GGA-PBE run on Li-Co-Sn compound Li₂CoSn₂ (I4₁/amd) finished: volume of the unit cell (Z = 4) = 367.6 Å³
r²SCAN run on Li₄PoO₅ (P1̄) finished: volume of the unit cell = 195.6 Å³, number of atoms in the cell = 20
DFT-LDA run on CdClI (P2₁/m) finished: volume of the unit cell (Z = 2) = 177.4 Å³
GGA-PBEsol run on YInSc₈Ga₂N₁₂ (C2/m) finished: volume of the unit cell (48 atoms) = 543.7 Å³, volume per atom = 11.33 Å³